Simulation summary

Crystal & Symmetry & System & Theory & Result \\
\hline
Ag2Cr3TaS8 & R-3m & up-up-down magnetic order & sX-LDA & net spin moment 0.21 μB/atom \\
alpha-germanium monoselenide & - & (201)-oriented surface, top layer Se, then Se and 2 Ge & r2SCAN+rVV10 & occupied surface-state energy relative to the VBM 0.11 eV; directionally averaged tensile surface stress 0.2 N/m \\